Simulation summary

HSE06 predicts that monoclinic Sr$_2$MgCdAs$_2$Se (space group P2/m) has a calculated minimum direct band gap of 1.86 eV and a bandgap calculated with spin–orbit coupling (SOC) of 1.76 eV.
r²SCAN+U gives tetragonal potassium uranium tungsten oxide K$_2$UWO$_6$ (space group I4/mmm) a calculated minimum direct band gap of 1.41 eV and a bandgap calculated with spin–orbit coupling (SOC) of 1.24 eV.
HSE06 gives monoclinic barium scandium vanadium oxide Ba$_2$ScV$_3$O$_{11}$ (space group P2$_1$/c) a calculated minimum direct band gap of 4.83 eV and a bandgap calculated with spin–orbit coupling (SOC) of 4.81 eV.
HSE06 predicts that triclinic lithium bismuth copper oxide LiBiCuO$_3$ (space group P$\bar{1}$) has a calculated minimum direct band gap of 3.46 eV and a bandgap calculated with spin–orbit coupling (SOC) of 2.86 eV.
HSE06 predicts that orthorhombic Be$_2$GeSiN$_4$ (space group Pmn2$_1$) has a calculated minimum direct band gap of 5.88 eV, a density of 4.18 g/cm3 and a formation energy with respect to competing phases of 0 meV per atom.
HSE06 predicts that CsNiScS3 (space group P21/m) has a calculated minimum direct band gap of 1.36 eV.
HSE06 gives monoclinic La$_2$AsN (space group P2/c) a calculated minimum direct band gap of 0.76 eV and a bandgap calculated with spin–orbit coupling (SOC) of 0.73 eV.
HSE06 gives monoclinic strontium calcium uranium nitride Sr$_3$CaU$_2$N$_6$ (space group C2/m) a calculated minimum direct band gap of 1.92 eV.